{"formula": "zinc-blende MgSe", "sg": "F-43m", "xc": "TM", "volume of the unit cell [Å³]": 207.3, "number of atoms in the cell": 8}
{"formula": "Al2N3Sc", "sg": "I-4m2", "xc": "SevenNet-0 (machine-learned potential)", "unit cell volume [Å³]": 142.5, "number of formula units Z": 2}
{"formula": "rock-salt CaSe", "xc": "r2SCAN+D3(BJ)-ATM", "unit cell volume [Å³]": 205.7, "number of atoms in the cell": 8}
{"formula": "Be4S7Te", "sg": "F-43m", "xc": "DFT (r2SCAN)", "conventional cell volume (48 atoms) [Å³]": 950.1}
{"formula": "TaNb3Se8", "sg": "P-3m1", "xc": "HSE06+D3(BJ)", "conventional cell volume [Å³]": 240.3, "number of atoms in the cell": 12}
{"formula": "Ca3O8V2", "sg": "C2/m", "xc": "DFT (r2SCAN)", "volume of the unit cell [Å³]": 336.2, "number of formula units Z": 2, "volume per atom [Å³]": 12.93}
{"formula": "Ag6Ba3Ga8Pd2Sr", "sg": "Fmm2", "xc": "DFT (PBEsol)", "unit cell volume [Å³]": 1744, "number of formula units Z": 4}
{"formula": "Hf2ZrTi3Nb3Ga3", "sg": "Cmm2", "xc": "PET-OMAD-S (machine-learned potential)", "volume of the conventional unit cell (24 atoms) [Å³]": 418.9, "volume per atom [Å³]": 17.45}
{"formula": "A7 Sb", "xc": "HSE12s", "cell volume V (hexagonal axes) [Å³]": 186.6, "number of atoms in the cell": 6, "volume per atom [Å³]": 31.11}
{"formula": "Ba3S4Sr", "sg": "R-3m", "xc": "DFT (LDA)", "cell volume V (hexagonal axes) [Å³]": 713.2, "number of formula units Z": 3}
{"formula": "Ge2SiSn", "sg": "P-4m2", "xc": "GFN1-xTB (tight binding)", "volume of the unit cell [Å³]": 101.0, "number of formula units Z": 1, "volume per atom [Å³]": 25.24}
{"formula": "Cd5Mg2Se7", "sg": "R3m", "xc": "hybrid DFT (HSE06)", "conventional cell volume (hexagonal axes) [Å³]": 1186, "number of atoms in the cell": 42, "volume per atom [Å³]": 28.24}
{"formula": "AlAs4In3", "sg": "Cm", "xc": "DFT (PBE)", "unit cell volume [Å³]": 445.0, "number of formula units Z": 2}
{"formula": "PdPt2V", "sg": "P4/mmm", "xc": "DFT (r2SCAN)", "conventional cell volume [Å³]": 58.80, "number of atoms in the cell": 4}
{"formula": "P4Ru", "sg": "P-1", "xc": "DFT (r2SCAN)", "volume of the unit cell (20 atoms) [Å³]": 314.0}
{"formula": "Co7O8", "sg": "P1", "xc": "r2SCAN+U", "unit-cell volume [Å³]": 376.2, "number of atoms in the cell": 30, "volume per atom [Å³]": 12.54}
{"formula": "P2Sc", "sg": "P6/mmm", "xc": "DFT (PBEsol)", "unit cell volume (3 atoms) [Å³]": 48.50}
{"formula": "Fe6Cu3PdIr2", "sg": "P4/mmm", "xc": "PET-OMat-S (machine-learned potential)", "unit cell volume [Å³]": 152.0, "number of formula units Z": 1, "volume per atom [Å³]": 12.67}
{"formula": "NaO6OsSrTc", "sg": "P21", "xc": "DFT (r2SCAN)", "unit cell volume [Å³]": 235.0, "number of atoms in the cell": 20}
{"formula": "TaIrCu", "sg": "Cmcm", "xc": "DFT (r2SCAN)", "cell volume V (12 atoms) [Å³]": 181.7}
{"formula": "Bi2BrO4Tm", "sg": "P4/mmm", "xc": "r2SCAN+rVV10", "conventional cell volume [Å³]": 134.6, "number of formula units Z": 1, "volume per atom [Å³]": 16.83}
{"formula": "AlSe3Y", "sg": "R-3c", "xc": "PET-OMat-S+D3(BJ) (machine-learned potential)", "cell volume (hexagonal axes, Z = 6) [Å³]": 667.9, "volume per atom [Å³]": 22.26}
{"formula": "CLaN2O2Y", "sg": "Pbam", "xc": "r2SCAN+rVV10", "cell volume (Z = 4) [Å³]": 380.0}
{"formula": "CoMg2Nb2O8", "sg": "C2/c", "xc": "PBE+U", "conventional cell volume (52 atoms) [Å³]": 596.4, "volume per atom [Å³]": 11.47}
{"formula": "Bi2O2Te", "sg": "I4/mmm", "xc": "DFT (PBE)", "volume of the unit cell [Å³]": 208.4, "number of formula units Z": 2}
{"formula": "GeS", "sg": "R3m", "xc": "rev-vdW-DF2", "unit cell volume (hexagonal axes) [Å³]": 122.8, "number of atoms in the cell": 6}
{"formula": "S3Se5Sn4", "sg": "Pm", "xc": "r2SCAN+D3(BJ)", "unit cell volume [Å³]": 303.0, "number of atoms in the cell": 12}
{"formula": "ZnBiAsSe", "sg": "R3m", "xc": "optB88-vdW", "volume of the conventional unit cell (hexagonal axes, 12 atoms) [Å³]": 359.3}
{"formula": "Ba2LaNbO6", "sg": "Pmm2", "xc": "DFT (PBEsol)", "volume of the unit cell [Å³]": 176.4, "number of atoms in the cell": 10, "volume per atom [Å³]": 17.64}
{"formula": "WNb2MoO10", "sg": "P-4m2", "xc": "LAK", "unit cell volume [Å³]": 202.3, "number of formula units Z": 1}
{"formula": "AsInTe3", "sg": "R3m", "xc": "r2SCAN+rVV10", "unit cell volume (hexagonal axes) [Å³]": 490.3, "number of atoms in the cell": 15, "volume per atom [Å³]": 32.69}
{"formula": "CaGe2Y", "sg": "C2/m", "xc": "DFT (r2SCAN)", "conventional cell volume [Å³]": 380.8, "number of formula units Z": 4}